Simulation summary

Q: What does Ziman's formula (on r2SCAN's electron-phonon coupling, with PBEsol's spin-orbit correction) give for Ta4NbC4 (space group I4/m, #87)?
A: The rise of the phonon-limited resistivity with temperature at 300 K in r2SCAN, with any correction for spin-orbit coupling is 0.430 % per K.

Task: estimate the Ziman's formula (on r2SCAN's electron-phonon coupling, with PBEsol's spin-orbit correction) result for Ti4TaC4 (space group C2/m, #12) (spin-orbit: if heavy).
Answer: rise of the phonon-limited resistivity with temperature at 300 K in r2SCAN, with any correction for spin-orbit coupling 0.494 % per K

Q: What does Ziman's formula (on r2SCAN's electron-phonon coupling, with PBEsol's spin-orbit correction) give for Li3Pt4Ge (space group Cmmm, #65) (spin-orbit: if heavy)?
A: The rise of the phonon-limited resistivity with temperature at 300 K in r2SCAN, with any correction for spin-orbit coupling is 0.364 % per K.